Task: estimate the r2SCAN+rVV10 with HSE06 band edges result for substitutional La on the Ba site in BaSb₂F₁₂ (P-1).
Answer: no. of unpaired electrons for defect charge +1 0.00, no. of unpaired electrons for defect charge 0 1 and no. of unpaired electrons for defect charge -1 0.00

Task: estimate the r2SCAN+rVV10 result for CrSI (Pmmn).
Answer: volume 26 Å3/atom

Task: estimate the r2SCAN with spin–orbit coupling result for electron transport in half-Heusler HfRhBi (remark: The undoped crystal's own electrons and holes change the coefficient by 10 μV/K or more up to 10¹⁸ per cm³ at 600 K and up to 10¹⁹ at 900 K, and the second set's often at heavier doping and lower temperature too. Those values hang on the gap, and on giving electrons and holes the same relaxation time. HSE06 gives these bands a gap of 0.76 eV).
Answer: thermopower S with 1e+18 carriers/cm³ at 600 K -397 uV/K, thermopower S with 1e+19 carriers/cm³ at 600 K -228 uV/K, thermopower S with 1e+20 carriers/cm³ at 600 K -111 uV/K and thermopower S with 1e+21 carriers/cm³ at 600 K -112 uV/K

Task: estimate the r2SCAN+U+rVV10 shifted to the HSE06 gap result for Ti2VCl6 (C2/m).
Answer: long-wavelength index of refraction 1.90, optical dielectric constant 3.63, real refractive index (589 nm) 1.97, zero-frequency electronic birefringence Δn(0) 0.132, birefringence Δn at 589 nm 0.204 and Abbe number 11

Q: What does r2SCAN meta-GGA give for TaFeSi (Pnma)?
A: The largest atomic magnetic moment is 2.17 Bohr magnetons, the volume magnetization μ_0M is 0.00 T, the Fermi-level spin polarization magnitude is 0.00 % and the energy change from FM to the most stable non-FM ordering is -81 meV per magnetic atom.

Q: What does HSE06 hybrid DFT give for substitutional Fe on the Ti site in titanite (CaTiSiO₅) (C2/c)?
A: The (+/0) CTL above the VBM is 0.73 eV, the donor ionization energy (+/0) is 3.96 eV, the acceptor ionization energy (0/-) is 1.60 eV, the (0/-) CTL below the CBM is 3.09 eV, the (-/2-) CTL above the VBM is 4.25 eV and the (-/2-) CTL below the CBM is 0.44 eV.

Q: What does HSE06 hybrid DFT give for the (001) surface of La2NiO4 (P42/ncm) (ending in 2 O over 2 La, from the bulk band edges)?
A: The VBM depth below vacuum is 4.1 eV.

Task: estimate the r2SCAN+D3(BJ) result for Ti2VS2Se4 (P3m1) (on the lattice of Nb2VS2Se4).
Answer: magnetization M 0.1 μB per atom

Task: estimate the r2SCAN meta-GGA result for La₃Ir₃Si (C2/m).
Answer: ρλ figure of merit along the worst transport axis 50.6 ×10⁻¹⁶ Ω m²

Q: What does r2SCAN+U shifted to the HSE06 gap give for Na3Ag3MnCl8 (R-3m)?
A: The long-wavelength index of refraction is 1.76, the optical dielectric constant is 3.11, the real refractive index (589 nm) is 1.79, the zero-frequency electronic birefringence Δn(0) is 0.019, the birefringence Δn at 589 nm is 0.021 and the Abbe number is 40.

Q: What does r2SCAN meta-GGA give for Ba3InB9O18 (P63/m) (remark: has imaginary modes; without LO-TO splitting)?
A: The highest phonon wavenumber at q = 0 (without LO–TO splitting) is 1547 1/cm.

Q: What does r2SCAN meta-GGA give for HgHfF₆ (R-3)?
A: The VB1–VB2 splitting is 0.00 eV.

Task: estimate the r2SCAN with HSE06 band edges result for a Bi vacancy in high-temperature monoclinic BiPO₄.
Answer: no. of unpaired electrons for defect charge +1 2, no. of unpaired electrons for defect charge -2 1 and no. of unpaired electrons for defect charge -3 0.00

Task: estimate the r2SCAN+U result for MnSnRuO6 (P42nm).
Answer: electric field gradient (EFG) V_zz at manganese nuclei -2.98 ×10²¹ V/m², (V_xx − V_yy)/V_zz at the Mn site 0.79, Mn NQCC (absolute value) 23.7 MHz, highest Mn NQR frequency 6.50 MHz, electric field gradient (EFG) V_zz at tin nuclei -5.23 ×10²¹ V/m² and (V_xx − V_yy)/V_zz at the Sn site 0.96

Q: What does r2SCAN+rVV10 shifted to the HSE06 gap give for C₃₂H₃₆N₈O₂Tl₂ (P-1)?
A: The real part of the refractive index at 589 nm with the electric field 21° off the a axis is 1.73, the refractive index for 589 nm light polarised at an angle of 30° to the b-axis is 1.79 and the refractive index at 589 nm at 42° to the c axis is 1.94.

Q: What does r2SCAN meta-GGA give for HfNiRhAl (F-43m)?
A: The shortest Hf–Ni bond length is 2.67 Å, the shortest Hf–Rh bond length is 2.67 Å and the shortest Ni–Al bond length is 2.67 Å.

Task: estimate the r2SCAN+U result for CaCrP₂O₇ (P2₁/c).
Answer: m_e* (3° from c*) 2.5 m0 and electron effective mass in a direction tilted 3 degrees from the a axis 9.2 m0

Task: estimate the r2SCAN meta-GGA result for CaPt₅P (P4/mmm).
Answer: PDOS(E_F) of calcium 3d orbitals per eV per atom of Ca 0.077, PDOS(E_F) of platinum 5d orbitals per eV per atom of Pt 0.33 and PDOS(E_F) of phosphorus 3p orbitals per eV per atom of P 0.15

Q: What does r2SCAN+rVV10 give for BaGa2Se4 (Cccm) (at 600 K)?
A: The ω at 50% κ_ph accumulation (100 nm grains) is 42 1/cm and the ω at 90% κ_ph accumulation (100 nm grains) is 133 1/cm.

Task: estimate the HSE06 hybrid DFT result for an As-on-Si antisite in Ba₁₃Sn₈Si₆As₂₂ (I-42m) (Wyckoff position 4d (0, 0.5, 0.25)).
Answer: (+/0) CTL above the VBM 1.00 eV, donor ionization energy (+/0) 0.17 eV, acceptor ionization energy (0/-) 1.08 eV and (0/-) CTL below the CBM 0.10 eV

Q: What does r2SCAN meta-GGA give for BaPd₅P₃ (Cmcm)?
A: The ε_2^inter(0.5 eV) is 53, the ε_2^inter(0.75 eV) is 33, the ε_2^inter(1 eV) is 33, the ε_2^inter(1.25 eV) is 29, the ε_2^inter(1.5 eV) is 21 and the ε_2^inter(2 eV) is 17.

Q: What does HSE06 hybrid DFT give for C28H20Fe2N4O20Sr (P-1)?
A: The computed E_g is 3.5 eV.

Q: What does HSE06 hybrid DFT give for HgFeNpO6 (P42nm)?
A: The computed E_g is 2.0 eV.

Task: estimate the r2SCAN meta-GGA result for MgInSn₂ (P4/mmm).
Answer: shortest Mg–Sn bond length 3.14 Å and closest In–In contact distance 3.35 Å

Task: estimate the r2SCAN meta-GGA result for SrMg₂CrN₄ (Pmn2₁).
Answer: bulk elastic modulus 111 GPa

Q: What does r2SCAN+rVV10 give for LiErIn₂Cl₆ (P2₁/c) (remark: 4f levels left out)?
A: The ΔE_hull is 12 meV per atom and the mass density is 3.98 g cm⁻³.

Task: estimate the DFT (PBEsol) result for Pd₅Sn (C2/m) (biaxial ε_∥ = -3%, (010) plane).
Answer: frequency of the lowest Γ-point optical mode (negative values denote imaginary frequencies) 92.55 1/cm

Q: What does HSE06 hybrid DFT give for substitutional Fe on the Hf site in amorphous hafnium-oxygen (33.3 at.% Hf and 66.7 at.% O) (site average) (remark: this method missed its lab check; a learned potential made the glass; only 1 of 6 sites gave a value)?
A: The unrelaxed charge transition level from E_VBM, 0 → +1 in the 0 geometry is -0.10 eV and the vertical CTL (0 → +1) depth from the CBM is 5.86 eV.

Q: What does r2SCAN with HSE06 band edges give for Br vacancy in NdMoO4Br (P-1) (site 2i at 0.24 0.03 0.48, in the growth that favours it most) (remark: further charges may be stable)?
A: The E_f(q = +1, E_F = E_VBM) is -1.31 eV and the E_f(q = 0, E_F = E_VBM) is 0.64 eV.

Q: What does r2SCAN meta-GGA give for Pt₂RhSn (P4/mmm)?
A: The superconducting energy gap is 0.038 meV, the λ_L is 70 nm, the coherence length is 1300 nm, the renormalized Sommerfeld coefficient γ_0(1 + λ_ep) is 9.0 mJ/(K² mol of formula units), the density of states at the Fermi level for both spins is 0.68 per eV per atom and the Drude plasma frequency is 3.4 eV.

Task: estimate the vdW-DF result for CoPd5 (P-6m2) (+1.6% biaxial strain in the (0001) plane, other dimensions held).
Answer: DOS near E_F (about ±0.2 eV) 1.478 states/eV per atom, degree of spin polarisation around E_F -37.24 % and highest spin moment of any atom 2.004 Bohr magnetons

Task: estimate the r2SCAN with HSE06 band edges result for Li on Mg's site in MgAl2O4 (Cmcm) (in the growth that favours it most) (remark: further charges may be stable).
Answer: E_f(q = +1, E_F = E_VBM) 2.07 eV, E_f(q = 0, E_F = E_VBM) 1.54 eV and E_f(q = -1, E_F = E_VBM) 3.16 eV